DFT results

[HSE06] Sr3TiVO7 (I4mm): theoretical VBM–CBM gap = 2.0 eV
[r2SCAN with HSE06 band edges] monoclinic CaB12H12 (C2/c), H vacancy, at (0.23, 0.46, 0.4), Wyckoff 8f, μ_i from equilibrium with the crystal's decomposition phases (remark: further charges may be stable): energy of formation for net charge +1 with the electron chemical potential at the VBM = -0.91 eV, energy of formation for net charge 0 with the electron chemical potential at the VBM = 1.70 eV, energy of formation for net charge -1 with the electron chemical potential at the VBM = 6.71 eV
[HSE06 + spin-orbit coupling] cubic Cu2O (Pn-3m), hole carriers: Seebeck coefficient S at T = 300 K and doping concentration 1e+18 cm⁻³ = 479 μV/K, Seebeck coefficient S at T = 300 K and doping concentration 1e+19 cm⁻³ = 290 μV/K, Seebeck coefficient S at T = 300 K and doping concentration 1e+20 cm⁻³ = 149 μV/K, Seebeck coefficient S at T = 300 K and doping concentration 1e+21 cm⁻³ = 105 μV/K
[r2SCAN + spin-orbit coupling] tetragonal Cd3BeTe4 (I-42m): undoped electrical conductivity over relaxation time along the a axis at 900 K = 0.00047 ×10¹⁸ per Ω m s, intrinsic σ/τ along c at 900 K = 0.00043 ×10¹⁸ per Ω m s